Calculated properties

MgYTeSe (Cm) / r²SCAN / volume of the unit cell 200.3 Å³ / number of atoms in the cell 8
Sn₆SSe₃Te₂ (Pmm2) / PBEsol / cell volume (Z = 1) 328.5 Å³
MgHf₂C (R3̄m) / HSE06 / unit cell volume (hexagonal axes) 217.3 Å³ / number of formula units Z 3
Rb2ZrClI3Br2 (Cm) / r²SCAN / volume of the conventional unit cell (18 atoms) 705.3 Å³
Cs₄V₂O₃(SO₄)₄ (P1̄) / r²SCAN / unit-cell volume (Z = 2) 1029 Å³
CsCrUS₄ (P1̄) / r2SCAN+rVV10 / unit cell volume (14 atoms) 381.2 Å³ / volume per atom 27.23 Å³
α-Y₂TiO₅ / r²SCAN / unit-cell volume 428.5 Å³ / number of formula units Z 4 / volume per atom 13.39 Å³
TaRu (P4/nmm) / PET-MAD-S 1.6 (machine-learned potential) / conventional cell volume 63.51 Å³ / number of atoms in the cell 4 / volume per atom 15.88 Å³